Simulation summary

Calculations on KAg$_2$PSe$_4$ in I$\bar{4}$2m with r²SCAN+rVV10 yield a unit cell volume of 405.4 Å³ and a number of formula units Z of 2. Calculations on Ba$_6$PtI$_{10}$ in P$\bar{1}$ with r²SCAN+rVV10 yield a cell volume V (17 atoms) of 786.8 Å³. With r2SCAN, we obtain for Pd2SmSi2 in I4/mmm a cell volume of 173.7 Å³ and a number of formula units Z of 2. Calculations on NbGe2 in P6222 with r2SCAN yield a unit-cell volume of 145.6 Å³, a number of formula units Z of 3 and a volume per atom of 16.18 Å³. With PBEsol, we obtain for AgSbTeSe in R3m a unit cell volume (hexagonal axes) of 297.6 Å³ and a number of formula units Z of 3. Calculations on ZrPt$_2$S$_3$Se$_3$ in P3m1 with HSE06+D3(BJ) yield a unit cell volume of 174.8 Å³ and a number of atoms in the cell of 9. With rVV10, we obtain for NbPt$_2$ in Immm a volume of the conventional unit cell (6 atoms) of 99.71 Å³ and a volume per atom of 16.62 Å³. Calculations on La$_2$TeS in R$\bar{3}$m with HSE06 yield a unit-cell volume (hexagonal axes) of 351.2 Å³ and a number of formula units Z of 3. With r2SCAN, we obtain for HfZr$_2$PdNi$_3$Sb$_4$ in Pm a unit cell volume (Z = 1) of 212.7 Å³. Calculations on MgSnO$_2$ in P$\bar{6}$m2 with MACE-MPA-0 (machine-learned potential) yield a cell volume V (4 atoms) of 61.93 Å³. With r2SCAN, we obtain for Sr$_3$Ag$_2$Al$_9$ in Immm a conventional cell volume (28 atoms) of 605.4 Å³. With PET-OMAD-S (machine-learned potential), we obtain for ordered Sn$_{0.5}$Ge$_{0.5}$P in I$\bar{4}$2d a unit cell volume (16 atoms) of 352.4 Å³.